Formula; Space group; System; Theory; Remark; Result
monoclinic zinc metaarsenite; P21/c; -; r²SCAN+rVV10; -; "exfoliation energy (E_exf) 22.6 meV Å⁻²; layer exfoliation energy (ΔE_exf) 36 meV per atom; ionization potential of the 2D sheet 6.23 eV; E_vac − E_CBM (monolayer) 2.04 eV"
monoclinic iridium monosilicide; P21/c; (001)-plane biaxial strain: -2.4%; r²SCAN; -; computed energy band gap 0.00 eV
cubic chromium monogermanide; P213; biaxially strained by +1.5% in the (001) plane, cell otherwise fixed; PBEsol; -; lowest ω_opt(Γ) (< 0 if imaginary) 127.5 1/cm
Rh3In; Pm-3m; -; HISS; without LO-TO splitting; highest optical phonon frequency at Γ 233 1/cm
rhombohedral InSbO3; R-3; -; r²SCAN+rVV10; -; "modulus of rigidity (G) 23.0 GPa; Young's modulus 57.6 GPa; Poisson's ratio (μ) 0.25; ρ 5.68 g/cc; hydrostatic bulk modulus 22.6 GPa; Ranganathan–Ostoja-Starzewski anisotropy index 5.5"
monoclinic Ba2K4GeSb4; Cc; -; r²SCAN+rVV10; -; "distance to the convex hull 10 meV per atom; E_coh 2.89 eV/atom; ρ 3.80 g/cc; heat of formation with spin-orbit effects included -0.770 eV/atom"
trigonal MgSr2H6; P-3m1; -; r²SCAN; -; E(VB) − E(VB−1) 0.29 eV
MoPt9In2; P4/mmm; -; r²SCAN; -; "4d-projected local density of states at the Fermi level per eV per molybdenum atom 0.83; 5d-projected local density of states at the Fermi level per eV per platinum atom 0.44; 5s-projected local density of states at the Fermi level per eV per indium atom 0.031; 5p-projected local density of states at the Fermi level per eV per indium atom 0.092"